DFT results

Formula; Space group; System; Method; Remark; Result
Er2RhSi3; P63/mmc; -; r2SCAN; -; "real part of the dielectric constant at a wavelength of 633 nm 4.3; absorptive part ε2 of the complex permittivity for 633 nm light 24"
LuBi2O4I; No. 123; at 300 K; r2SCAN; -; "force from third-order IFCs as % of that from second-order IFCs at classical thermal displacements 15; percentage share of four-phonon interactions in the scattering of heat-conducting phonons 10; coherence contribution to lattice thermal conductivity in percent 5"
spinel Sn3N4; Fd-3m; (310) surface; r2SCAN; may be polar; surface energy per unit area 1.98 J/m^2
VS; No. 187; on the lattice of TiS; r2SCAN; -; "⟨dNN⟩ 2.477 Å; ⟨dNN⟩ (V site, 6-fold coordination) 2.477 Å"
SrCaHfTiO6; No. 216; -; r2SCAN; -; E_form -3.47 eV per atom
Li2NbO3; No. 12; -; r2SCAN; -; conduction-band effective mass 2.20 m_0
Cs2KInSb2; No. 72; -; r²SCAN+rVV10; -; modulus of hydrostatic compression 15.2 GPa
VRhSn; F-43m; -; r2SCAN; signs depend on the cell's orientation; piezo coefficient d14 -32.8 pC/N
SrPdAuAs2 (1 0 0); No. 129; 6.7 Å film; r2SCAN; -; work function 4.31 eV
Ba2Mg4GaSi3; P-4m2; -; r2SCAN; -; "Bader volume averaged over Ba sites 28.1 Å³; Bader volume averaged over Mg sites 7.6 Å³; Bader volume averaged over Ga sites 32.5 Å³; Bader volume averaged over Si sites 42.2 Å³"
Cs2Fe(SO4)2·2H2O; P-1; -; r²SCAN+U shifted to the HSE06 gap; -; "photon energy at which the direct absorption coefficient reaches 1 μm⁻¹ 5.69 eV; calculated absorption edge offset above Eg 1.33 eV; photon energy at which the direct absorption coefficient reaches 10 μm⁻¹ 6.23 eV; α_direct at λ = 589 nm 0.00 per μm; ideal solar cell efficiency η (thickness L = 0.5 μm, direct absorption) 0.0 %"
Ca2Zn2P3; C2/m; -; r2SCAN; -; "lattice vibrational free energy at 50 K 37 meV atom⁻¹; lattice vibrational free energy at 100 K 34 meV atom⁻¹; lattice vibrational free energy at 200 K 18 meV atom⁻¹; lattice vibrational free energy at 298 K -7 meV atom⁻¹; lattice vibrational free energy at 600 K -129 meV atom⁻¹; lattice vibrational free energy at 1000 K -348 meV atom⁻¹"
TiNbMn2; No. 123; -; r2SCAN; -; "bare intraband plasma frequency ħω_p 5.55 eV; lowest principal unscreened plasma frequency 5.47 eV; lowest plasmon excitation energy 10.79 eV; total solar absorptance of an opaque surface 42 %; daylight transmittance of a 10 nm film 12 %; hyperbolic spectral bandwidth Δ(ħω) 0.00 eV"
SrLaAgSe2S; Cmcm; self-trapped electron; r²SCAN+rVV10; no self-trapped carrier was found; energy gain of the trapped state over the delocalized state 0.00 eV
CuAu2InO6; No. 15; free carriers (electrons); r²SCAN with spin–orbit coupling; The undoped crystal's own electrons and holes change the coefficient by 10 μV/K or more up to 10¹⁸ per cm³ at 600 K and up to 10²⁰ at 900 K, and the second set's often at heavier doping and lower temperature too. Those values hang on the gap, and on giving electrons and holes the same relaxation time. r2SCAN usually makes a gap too narrow. HSE06 gives these bands a gap of 1.81 eV; "thermopower S with 1e+18 carriers/cm³ at 600 K -480 μV K⁻¹; thermopower S with 1e+19 carriers/cm³ at 600 K -524 μV K⁻¹; thermopower S with 1e+20 carriers/cm³ at 600 K -333 μV K⁻¹; thermopower S with 1e+21 carriers/cm³ at 600 K -134 μV K⁻¹"
La2NiZn; P21/m; -; r²SCAN+rVV10; -; bulk elastic modulus 37 GPa